First-principles data

compound  symmetry  theory  result
rhombohedral Ho<sub>7</sub>I<sub>12</sub>Pt  R-3  r2SCAN+rVV10 shifted to the HSE06 gap  long-wavelength index of refraction 3.02; electronic dielectric constant 9.13; index of refraction at 589 nm 2.73; Δn(λ → ∞) 0.454; refractive-index anisotropy at 589 nm 0.942; absorption threshold for vertical transitions at α = 1 μm⁻¹ 0.59 eV
orthorhombic FrZnCmS<sub>3</sub>  Cmcm  r2SCAN+rVV10 shifted to the HSE06 gap  long-wavelength index of refraction 2.22; electronic dielectric constant 4.91; index of refraction at 589 nm 2.32; Δn(λ → ∞) 0.112; refractive-index anisotropy at 589 nm 0.136; Abbe value 16
tetragonal GaMgO<sub>4</sub>Ti  P4<sub>1</sub>22  r2SCAN+U shifted to the HSE06 gap  long-wavelength index of refraction 1.95; electronic dielectric constant 3.79; index of refraction at 589 nm 2.00; Δn(λ → ∞) 0.004; refractive-index anisotropy at 589 nm 0.000; absorption threshold for vertical transitions at α = 1 μm⁻¹ 2.71 eV
monoclinic ordered K<sub>0.75</sub>Na<sub>0.25</sub>Si  P2<sub>1</sub>/c  r2SCAN shifted to the HSE06 gap  long-wavelength index of refraction 2.62; electronic dielectric constant 6.85; index of refraction at 589 nm 3.36; Δn(λ → ∞) 0.025; refractive-index anisotropy at 589 nm 0.207; absorption threshold for vertical transitions at α = 1 μm⁻¹ 2.01 eV
monoclinic Fe<sub>2</sub>GaO<sub>7</sub>Sr<sub>2</sub>Y  Cc  r2SCAN+U shifted to the HSE06 gap  long-wavelength index of refraction 1.96; electronic dielectric constant 3.84; index of refraction at 589 nm 2.02; Δn(λ → ∞) 0.028; refractive-index anisotropy at 589 nm 0.029; absorption threshold for vertical transitions at α = 1 μm⁻¹ 3.20 eV
monoclinic BrCsF<sub>2</sub>Ge  P2<sub>1</sub>/m  r2SCAN+rVV10 shifted to the HSE06 gap  long-wavelength index of refraction 1.74; electronic dielectric constant 3.04; index of refraction at 589 nm 1.79; Δn(λ → ∞) 0.298; refractive-index anisotropy at 589 nm 0.365; Abbe value 21
triclinic C<sub>24</sub>H<sub>20</sub>N<sub>6</sub>O<sub>2</sub>  P-1  r2SCAN+rVV10 shifted to the HSE06 gap  long-wavelength index of refraction 1.85; electronic dielectric constant 3.43; index of refraction at 589 nm 1.92; Δn(λ → ∞) 0.432; refractive-index anisotropy at 589 nm 0.494; Abbe value 16
SrGa2Br6  R3  r2SCAN+rVV10 shifted to the HSE06 gap  long-wavelength index of refraction 1.88; electronic dielectric constant 3.52; index of refraction at 589 nm 1.93; Δn(λ → ∞) 0.022; refractive-index anisotropy at 589 nm 0.010; Abbe value 23
tetragonal GeLi<sub>2</sub>PbS<sub>4</sub>  I-42m  r2SCAN shifted to the HSE06 gap+SOC  long-wavelength index of refraction 2.64; electronic dielectric constant 6.95; index of refraction at 589 nm 3.02; Δn(λ → ∞) 0.015; refractive-index anisotropy at 589 nm 0.107; absorption threshold for vertical transitions at α = 1 μm⁻¹ 2.22 eV
Li4TeO5  P-1  r2SCAN shifted to the HSE06 gap  long-wavelength index of refraction 1.78; electronic dielectric constant 3.17; index of refraction at 589 nm 1.80; Δn(λ → ∞) 0.030; refractive-index anisotropy at 589 nm 0.033; Abbe value 48
trigonal F<sub>6</sub>Fr<sub>2</sub>Ru  P-3m1  r2SCAN shifted to the HSE06 gap  long-wavelength index of refraction 1.62; electronic dielectric constant 2.62; index of refraction at 589 nm 1.64; Δn(λ → ∞) 0.024; refractive-index anisotropy at 589 nm 0.033; absorption threshold for vertical transitions at α = 1 μm⁻¹ 2.53 eV
Na2AgF4  P21/c  r2SCAN shifted to the HSE06 gap  long-wavelength index of refraction 1.53; electronic dielectric constant 2.35; index of refraction at 589 nm 1.56; Δn(λ → ∞) 0.131; refractive-index anisotropy at 589 nm 0.155; Abbe value 24
orthorhombic Bi<sub>2</sub>Cs<sub>2</sub>InRb  Ibam  r2SCAN shifted to the HSE06 gap+SOC  long-wavelength index of refraction 3.21; electronic dielectric constant 10.3; index of refraction at 589 nm 2.95; Δn(λ → ∞) 0.378; refractive-index anisotropy at 589 nm 0.241; absorption threshold for vertical transitions at α = 1 μm⁻¹ 0.49 eV
MgTiNi2Bi2  I-42d  r2SCAN shifted to the HSE06 gap+SOC  long-wavelength index of refraction 5.07; electronic dielectric constant 25.7; index of refraction at 589 nm 4.11; Δn(λ → ∞) 0.029; refractive-index anisotropy at 589 nm 0.170; absorption threshold for vertical transitions at α = 1 μm⁻¹ 0.71 eV
monoclinic K<sub>5</sub>PaSe<sub>5</sub>  C2/m  r2SCAN+rVV10 shifted to the HSE06 gap  long-wavelength index of refraction 2.07; electronic dielectric constant 4.29; index of refraction at 589 nm 2.26; Δn(λ → ∞) 0.031; refractive-index anisotropy at 589 nm 0.133; absorption threshold for vertical transitions at α = 1 μm⁻¹ 2.69 eV
cubic C<sub>8</sub>H<sub>24</sub>Cl<sub>6</sub>N<sub>2</sub>Re  Fm-3m  r2SCAN+rVV10 shifted to the HSE06 gap  long-wavelength index of refraction 1.60; electronic dielectric constant 2.55; index of refraction at 589 nm 1.62; Abbe value 30; absorption threshold for vertical transitions at α = 1 μm⁻¹ 4.85 eV; theoretical onset–gap separation (E<sub>onset</sub> − E<sub>gap</sub>) 1.55 eV
monoclinic BaCl<sub>4</sub>CuRb  P2<sub>1</sub>/m  r2SCAN+rVV10 shifted to the HSE06 gap  long-wavelength index of refraction 1.73; electronic dielectric constant 2.99; index of refraction at 589 nm 1.75; Δn(λ → ∞) 0.040; refractive-index anisotropy at 589 nm 0.045; Abbe value 41
NaBaVO4  Cmcm  r2SCAN shifted to the HSE06 gap  long-wavelength index of refraction 1.81; electronic dielectric constant 3.28; index of refraction at 589 nm 1.85; Δn(λ → ∞) 0.038; refractive-index anisotropy at 589 nm 0.039; Abbe value 30
triclinic C<sub>15</sub>H<sub>15</sub>N<sub>3</sub>O<sub>3</sub>S  P-1  r2SCAN+rVV10 shifted to the HSE06 gap  long-wavelength index of refraction 1.78; electronic dielectric constant 3.17; index of refraction at 589 nm 1.83; Δn(λ → ∞) 0.276; refractive-index anisotropy at 589 nm 0.325; Abbe value 20
monoclinic C<sub>4</sub>H<sub>7</sub>O<sub>3</sub>N  Pc  r2SCAN+rVV10 shifted to the HSE06 gap  long-wavelength index of refraction 1.55; electronic dielectric constant 2.42; index of refraction at 589 nm 1.57; Δn(λ → ∞) 0.124; refractive-index anisotropy at 589 nm 0.132; Abbe value 60
monoclinic CuI<sub>6</sub>Zr  C2  r2SCAN+rVV10 shifted to the HSE06 gap  long-wavelength index of refraction 2.60; electronic dielectric constant 6.75; index of refraction at 589 nm 2.17; Δn(λ → ∞) 0.251; refractive-index anisotropy at 589 nm 0.201; absorption threshold for vertical transitions at α = 1 μm⁻¹ 1.08 eV
monoclinic IK<sub>2</sub>Na<sub>2</sub>O<sub>6</sub>  C2/m  r2SCAN shifted to the HSE06 gap  long-wavelength index of refraction 1.96; electronic dielectric constant 3.83; Δn(λ → ∞) 0.506; refractive-index anisotropy at 589 nm 0.766; absorption threshold for vertical transitions at α = 1 μm⁻¹ 1.25 eV; theoretical onset–gap separation (E<sub>onset</sub> − E<sub>gap</sub>) 0.10 eV
rhombohedral Co<sub>3</sub>H<sub>2</sub>O<sub>10</sub>RaV<sub>2</sub>  R-3m  r2SCAN+U shifted to the HSE06 gap  long-wavelength index of refraction 2.01; electronic dielectric constant 4.05; index of refraction at 589 nm 2.07; Δn(λ → ∞) 0.041; refractive-index anisotropy at 589 nm 0.038; Abbe value 23
monoclinic EuH<sub>2</sub>NO<sub>5</sub>  P2<sub>1</sub>  r2SCAN+rVV10 shifted to the HSE06 gap  long-wavelength index of refraction 1.76; electronic dielectric constant 3.11; index of refraction at 589 nm 1.80; Δn(λ → ∞) 0.117; refractive-index anisotropy at 589 nm 0.120; Abbe value 27